CuPtCl6 (C2/m)
functional: r2SCAN+rVV10
energy above hull: 10 meV/atom
cohesive energy: 2.96 eV/atom
density: 4.45 g/cm³
formation energy with spin-orbit coupling: -0.701 eV/atom

LiBa₂PuO₆ (Fm-3m, No. 225)
functional: r2SCAN+U
energy above hull: 0.0 meV/atom
density: 7.11 g/cm³

K₂NpPuS₄ (P2/m, No. 10)
functional: r2SCAN+rVV10
energy above hull: 0.0 meV/atom
cohesive energy: 4.81 eV/atom
density: 5.31 g/cm³
formation energy with spin-orbit coupling: -1.929 eV/atom

CsAcMo₂O₈ (P-3m1, No. 164)
functional: r²SCAN
energy above hull: 44 meV/atom
cohesive energy: 5.78 eV/atom
density: 3.98 g/cm³
formation energy with spin-orbit coupling: -2.597 eV/atom

Rb₂LiVI₆ (C2/m, No. 12)
functional: r2SCAN+U+rVV10
energy above hull: 36 meV/atom
density: 4.47 g/cm³
formation energy with spin-orbit coupling: -1.155 eV/atom

Ba3SrMo4O16 (P1)
functional: r²SCAN
energy above hull: 5 meV/atom
cohesive energy: 5.92 eV/atom
density: 4.86 g/cm³

RaCeN₂ (P6₃/mmc, No. 194)
functional: r²SCAN
energy above hull: 0.0 meV/atom
cohesive energy: 4.88 eV/atom
density: 8.49 g/cm³
formation energy with spin-orbit coupling: -1.133 eV/atom

CeTeO5 (C2/c)
functional: r²SCAN
energy above hull: 0.0 meV/atom
cohesive energy: 5.07 eV/atom
density: 5.82 g/cm³
formation energy with spin-orbit coupling: -2.141 eV/atom

GaAlSe₂ (C2/c, No. 15)
functional: r2SCAN+rVV10
energy above hull: 147 meV/atom
cohesive energy: 3.69 eV/atom
density: 4.01 g/cm³

KCa₂PuO₆ (R3, No. 146)
functional: r2SCAN+U
energy above hull: 50 meV/atom
density: 4.85 g/cm³

LiMg₂OsH₇ (P6₃/mmc, No. 194)
functional: r²SCAN
energy above hull: 0.0 meV/atom
cohesive energy: 3.09 eV/atom
density: 4.12 g/cm³
formation energy with spin-orbit coupling: -0.410 eV/atom

Rb₆ZnCl₈ (R-3, No. 148)
functional: r2SCAN+rVV10
energy above hull: 66 meV/atom
cohesive energy: 3.23 eV/atom
density: 3.11 g/cm³

K3NaZr2O6 (C2/m)
functional: r²SCAN
energy above hull: 0.0 meV/atom
cohesive energy: 5.42 eV/atom
density: 3.98 g/cm³

Fr2Pd3Po4 (Fmmm)
functional: r2SCAN+rVV10
energy above hull: 0.0 meV/atom
density: 8.40 g/cm³
formation energy with spin-orbit coupling: -0.484 eV/atom

La2US5 (Pnma)
functional: r²SCAN
energy above hull: 0.0 meV/atom
cohesive energy: 5.83 eV/atom
density: 5.94 g/cm³
formation energy with spin-orbit coupling: -2.314 eV/atom

CsMo₃I₃Cl₄ (P-31c, No. 163)
functional: r2SCAN+U+rVV10
energy above hull: 280 meV/atom
density: 4.29 g/cm³
formation energy with spin-orbit coupling: -0.824 eV/atom